Simulation summary

formula & symmetry & method & remark & alloy formation enthalpy from the Fm-3m parent compounds SrF2 and SrCl2 [meV/atom] \\
\hline
SrClF & F-43m & r²SCAN & doubtful: it includes the strain energy of another functional's geometry & 203.6 \\